DFT results

PBEsol+DMFT predicts that Ru3GeSi2 (space group P4/mmm, no. 123) has an electronic heat capacity coefficient γ of 2.112 mJ/(mol K²).
PBEsol+DMFT gives the (100) surface of CaCo2B2N (space group I4/mmm) (6.9 Å film) an electronic heat capacity coefficient γ of 16.926 mJ/(mol K²).
PBEsol+DMFT predicts that the (10-10) surface of RhSn (space group P63/mmc) (10.1 Å film) has an electronic heat capacity coefficient γ of 1.656 mJ/(mol K²).
PBEsol+DMFT gives CoNi3Se4 (space group P-43m, no. 215) (-1.5% biaxial strain in the (110) plane, other dimensions held) an electronic heat capacity coefficient γ of 33.752 mJ/(mol K²).
PBEsol+DMFT predicts that C10H12Br2CuN4O2 (space group P-1, no. 2) (at 4 GPa) has an electronic heat capacity coefficient γ of 16.55 mJ/(mol K²).
PBEsol+DMFT gives NbNiCo4 (space group F-43m, no. 216) an electronic heat capacity coefficient γ of 77.52 mJ/(mol K²).
PBEsol+DMFT predicts that the (10-10) Ti2NiAl3 surface (space group P63/mmc, no. 194) (8.8 Å film) has an electronic heat capacity coefficient γ of 25.314 mJ/(mol K²).
PBEsol+DMFT predicts that VPt2Ag (space group P4/mmm, no. 123) has an electronic heat capacity coefficient γ of 8.296 mJ/(mol K²).
PBEsol+DMFT gives FeB (space group Cmcm, no. 63) (+1.2% biaxial strain in the (001) plane) an electronic heat capacity coefficient γ of 28.58 mJ/(mol K²). Measurements on unstrained FeB (Pnma) find a Sommerfeld coefficient of 10.33 mJ/(mol K²).
PBEsol+DMFT gives ScTi2As (space group Cmcm, no. 63) (on the lattice of ScZr2As) an electronic heat capacity coefficient γ of 15.156 mJ/(mol K²).
PBEsol+DMFT predicts that the (10-10) RhZn2Al6 surface (space group P-62m, no. 189) (6.1 Å film) has an electronic heat capacity coefficient γ of 6.696 mJ/(mol K²).
PBEsol+DMFT predicts that MoGeSi (space group I4mm, no. 107) has an electronic heat capacity coefficient γ of 0.612 mJ/(mol K²).
PBEsol+DMFT gives BaMn3As3 (space group P63/m, no. 176) an electronic heat capacity coefficient γ of 55.503 mJ/(mol K²).
PBEsol+DMFT gives MgZrCo2Ni2 (space group Imm2) (1 + 1 superlattice) an electronic heat capacity coefficient γ of 30.084 mJ/(mol K²).
PBEsol+DMFT gives FeAl (space group Imma, no. 74) an electronic heat capacity coefficient γ of 24.32 mJ/(mol K²).
PBEsol+DMFT gives SrNiO3 (space group R-3m) an electronic heat capacity coefficient γ of 2.165 mJ/(mol K²).
PBEsol+DMFT predicts that HfNbSe2Te2 (space group C2/m, no. 12) has an electronic heat capacity coefficient γ of 8.688 mJ/(mol K²).
PBEsol+DMFT predicts that infinite-layer nickelate GdNiO2 has an electronic heat capacity coefficient γ of 22.596 mJ/(mol K²).
PBEsol+DMFT predicts that YCo2Ag (space group P4/mmm, no. 123) (on the lattice of ScCo2Ag) has an electronic heat capacity coefficient γ of 40.04 mJ/(mol K²).
PBEsol+DMFT predicts that the (110) Co8Al surface (space group I4/mmm, no. 139) (10.5 Å film) has an electronic heat capacity coefficient γ of 242.82 mJ/(mol K²).
PBEsol+DMFT predicts that TiTaAl4 (space group Amm2, no. 38) has an electronic heat capacity coefficient γ of 6.174 mJ/(mol K²).
PBEsol+DMFT gives HfVMo2N2 (space group Amm2, no. 38) (on the lattice of TiVMo2N2) an electronic heat capacity coefficient γ of 9.528 mJ/(mol K²).
PBEsol+DMFT gives TaVCo10Cu4 (space group Cmmm, no. 65) an electronic heat capacity coefficient γ of 123.74 mJ/(mol K²).
PBEsol+DMFT predicts that LaNi2P2 (space group I4/mmm, no. 139) (on the lattice of ZrNi2P2) has an electronic heat capacity coefficient γ of 3.620 mJ/(mol K²).
PBEsol+DMFT gives HgCoS2 (space group P63/mmc, no. 194) (on the lattice of AuCoS2) an electronic heat capacity coefficient γ of 7.404 mJ/(mol K²).
PBEsol+DMFT gives Nb3Mo3Al2 (space group R32) an electronic heat capacity coefficient γ of 21.200 mJ/(mol K²).
PBEsol+DMFT gives Co5NiB2 (space group C2, no. 5) an electronic heat capacity coefficient γ of 86.16 mJ/(mol K²).
PBEsol+DMFT predicts that TiCrMn (space group I4mm, no. 107) has an electronic heat capacity coefficient γ of 4.773 mJ/(mol K²).
PBEsol+DMFT predicts that Pd4Al (space group I4/m, no. 87) has an electronic heat capacity coefficient γ of 3.875 mJ/(mol K²).
PBEsol+DMFT predicts that the (11-20) MgVN2 surface (space group R-3m, no. 166) (7.2 Å film) has an electronic heat capacity coefficient γ of 9.900 mJ/(mol K²).
PBEsol+DMFT predicts that 1T-VS2 (space group P-3m1, no. 164) has an electronic heat capacity coefficient γ of 10.317 mJ/(mol K²).
PBEsol+DMFT gives the (110) surface of Co5Pt4 (space group I4/mmm) (11.1 Å film) an electronic heat capacity coefficient γ of 236.34 mJ/(mol K²).